| Compound | Space group | Case | Functional | Remark | Result |
|---|---|---|---|---|---|
| CsMgAsCl6 | No. 149 | - | hybrid DFT (HSE06) | - | theoretical least direct gap 4.59 eV; theoretical band gap with spin-orbit coupling 4.42 eV; theoretical least direct gap with spin-orbit coupling 4.47 eV |
| MnFePd | I4mm | - | DFT (PBEsol) | not the ground state | density of states within about 0.2 eV of the Fermi level 0.814 states/eV per atom; mean Fermi velocity 2.743 10⁵ m/s; spin polarisation near the Fermi level -41.36 %; shear modulus (Hill average) 67.14 GPa; Young's modulus (Hill average) 177.1 GPa; largest spin moment on one atom 3.448 μB |
| NbMoTi2O8 | No. 21 | - | DFT (PBEsol) | - | spin polarisation near the Fermi level 49.33 %; largest spin moment on one atom 1.548 μB |
| Ba2Bi2O5 | No. 14 | Sn at the Bi position, under the most favorable growth conditions for the defect | r2SCAN with HSE06 band edges | - | formation energy with Fermi level in mid gap 1.08 eV |
| PtSi2 | No. 225 | - | DFT (r2SCAN) | - | shear modulus 22.3 GPa; Young's modulus 64.1 GPa; Poisson ratio 0.44; density 8.71 g/cm³; hydrostatic bulk modulus 169 GPa; universal anisotropy index 0.44 |
| Na4Y3NpSe8 | No. 166 | - | r2SCAN+rVV10 shifted to the HSE06 gap | - | refractive index at long wavelengths 2.37; electronic permittivity 5.60; refractive index at 589 nm 2.62; birefringence at long wavelengths 0.202; birefringence at 589 nm 0.418; onset of direct absorption at 1 per μm 2.03 eV |
| ZnO | - | Pt migration by the interstitial mechanism, wurtzite, charge +1, unpaired electrons: 1 | RPA+ on r2SCAN's orbitals | this method missed its lab check | migration barrier (within the (0 0 1) plane) 0.55 eV |
| (110) ThNb2N4 surface | No. 63 | - | DFT (r2SCAN) | - | work function 3.17 eV |
| Pt on InAlP2(001) | - | - | r2SCAN with HSE06 band edges | this method failed a lab check: a barrier's change between two contacts on one III–V crystal; this method failed a lab check: a barrier's change between two nitrides or other such compounds on Si or Ge | electron barrier 1.18 eV; hole barrier 1.05 eV |
| MgRhPdGe | F-43m | - | DFT (r2SCAN) | - | unscreened plasma energy of free electrons 5.76 eV; lowest plasmon 17.60 eV; plasmonic quality −ε1/ε2 at 633 nm 0.05; sunlight absorbed by an opaque piece 42 %; daylight through a 10 nm film 44 %; mean interband ε2 from 800 to 2500 nm 19 |
| Na5Ce3Te8 | R-3m | - | hybrid DFT (HSE06) | - | theoretical band gap 0.00 eV |
| AgBiS2 | No. 166 | p-type carriers | r2SCAN with spin–orbit coupling | The undoped crystal's own electrons and holes change the coefficient by 10 μV/K or more up to 10¹⁹ per cm³ at 600 K and up to 10²⁰ at 900 K, and the second set's often at heavier doping and lower temperature too. Those values hang on the gap, and on giving electrons and holes the same relaxation time. r2SCAN usually makes a gap too narrow. HSE06 gives these bands a gap of 0.67 eV | Seebeck coefficient at 900 K (doping 1e+18 per cm³) 150 μV/K; Seebeck coefficient at 900 K (doping 1e+19 per cm³) 240 μV/K; Seebeck coefficient at 900 K (doping 1e+20 per cm³) 333 μV/K; Seebeck coefficient at 900 K (doping 1e+21 per cm³) 162 μV/K |